formula & symmetry & case & method & computed band gap [eV] \\
\hline
ordered InSb0.5P0.5 & I-42d, No. 122 & start: r²SCAN & GW (G0W0 from r²SCAN) & 0.72 \\